DFT-r2SCAN gives Sc7Rh2Te2 (space group Imm2) a reflection dip wavelength λ_dip of 500 nm and a reflectance at the dip of 36 %.

DFT-r2SCAN predicts that Pt5AlGe (space group P4/mmm) has a reflection dip wavelength λ_dip of 560 nm and a reflectance at the dip of 60 %.

DFT-r2SCAN gives RuLa3Sr (space group Pm-3m, No. 221) a reflection dip wavelength λ_dip of 650 nm and a reflectance at the dip of 46 %.

DFT-r2SCAN gives ScNiPdAu (space group I-4m2) a reflection dip wavelength λ_dip of 420 nm and a reflectance at the dip of 45 %.

DFT-r2SCAN predicts that Pt2IrLa3 (space group C2/m, No. 12) has a reflection dip wavelength λ_dip of 600 nm and a reflectance at the dip of 33 %.

DFT-r2SCAN gives Sr2Ag5Ga3 (space group P-4m2) a reflection dip wavelength λ_dip of 720 nm and a reflectance at the dip of 64 %.

DFT-r2SCAN gives Pd2SrBa2 (space group P4/mbm, No. 127) a reflection dip wavelength λ_dip of 390 nm and a reflectance at the dip of 39 %.

r2SCAN+rVV10 gives BiPtSr (space group P-6m2, No. 187) a reflection dip wavelength λ_dip of 640 nm and a reflectance at the dip of 32 %.

DFT-r2SCAN gives Ba2Ta5O9 (space group P4/mmm) a reflection dip wavelength λ_dip of 390 nm and a reflectance at the dip of 22 %.

DFT-r2SCAN predicts that SnPt2MgBa (space group I-4m2, No. 119) has a reflection dip wavelength λ_dip of 480 nm and a reflectance at the dip of 38 %.

DFT-r2SCAN gives Rh4CaSi3 (space group P4/mmm, No. 123) a reflection dip wavelength λ_dip of 700 nm and a reflectance at the dip of 52 %.

DFT-r2SCAN gives Pd2ScSb (space group I4/mmm, No. 139) a reflection dip wavelength λ_dip of 390 nm and a reflectance at the dip of 39 %.